First-principles data

Calculations on monoclinic SnIn3Cu (space group C2/m) with r2SCAN yield a mean Bader charge (Cu) of -0.32 e, a mean Bader charge (In) of 0.08 e and a mean Bader charge (Sn) of 0.08 e.
With r2SCAN, we obtain for orthorhombic Fe5MnHf6 (space group Immm) a mean Bader charge (Hf) of 1.31 e, a mean Bader charge (Mn) of -1.09 e and a mean Bader charge (Fe) of -1.35 e.
With r2SCAN, we obtain for NaCl-type HoN a mean Bader charge (Ho) of 1.90 e and a mean Bader charge (N) of -1.90 e.
Calculations on orthorhombic Ag3Gd2CsTe5 (space group Cmcm) with r2SCAN+rVV10 yield a mean Bader charge (Cs) of 0.77 e, a mean Bader charge (Ag) of 0.11 e, a mean Bader charge (Gd) of 1.75 e and a mean Bader charge (Te) of -0.92 e.
Calculations on tetragonal Mn2Ra2OSe2F2 (space group I4/mmm) with r2SCAN yield a mean Bader charge (Ra) of 1.62 e, a mean Bader charge (Mn) of 1.28 e, a mean Bader charge (O) of -1.42 e, a mean Bader charge (Se) of -1.32 e and a mean Bader charge (F) of -0.87 e.
Calculations on orthorhombic Zn3La2Ge (space group Pmm2) with r2SCAN yield a mean Bader charge (La) of 1.45 e, a mean Bader charge (Zn) of -0.55 e and a mean Bader charge (Ge) of -1.24 e.
Calculations on Hf4AuSi4 (space group C2/m) with r2SCAN yield a mean Bader charge (Hf) of 1.44 e, a mean Bader charge (Au) of -1.48 e and a mean Bader charge (Si) of -1.07 e.
Calculations on cubic Sc4Au3LaO12 (space group Im-3) with r2SCAN yield a mean Bader charge (La) of 2.15 e, a mean Bader charge (Au) of 1.16 e, a mean Bader charge (Sc) of 2.12 e and a mean Bader charge (O) of -1.18 e.
With r2SCAN, we obtain for Hf3SnC (space group Cmcm) a mean Bader charge (Hf) of 1.32 e, a mean Bader charge (Sn) of -1.63 e and a mean Bader charge (C) of -2.34 e.
Calculations on monoclinic Bi2Sn2Sr (space group P2_1/m) with r2SCAN+rVV10 yield a mean Bader charge (Sr) of 1.37 e, a mean Bader charge (Sn) of -0.12 e and a mean Bader charge (Bi) of -0.56 e.
Calculations on monoclinic PtSr3I3 (space group P2_1/m) with r2SCAN+rVV10 yield a mean Bader charge (Sr) of 1.43 e, a mean Bader charge (Pt) of -1.90 e and a mean Bader charge (I) of -0.80 e.
Calculations on cubic Cu4IrZr (space group F-43m) with r2SCAN yield a mean Bader charge (Zr) of 1.73 e, a mean Bader charge (Ir) of -1.11 e and a mean Bader charge (Cu) of -0.15 e.